First-principles data

HSE06 hybrid DFT run on VCuNi (space group P-6m2) finished: lowest optical phonon frequency at Γ (imaginary shown as negative) = -187.8 1/cm